{"compound": "SrAl2Ga2S7", "space_group": "P-1", "method": "DFT (LDA)", "remark": "doubtful: it includes the strain energy of another functional's geometry", "SrGa4S7–SrAl4S7 mixing energy (C2/c endmembers as reference) [meV per atom]": 2.043}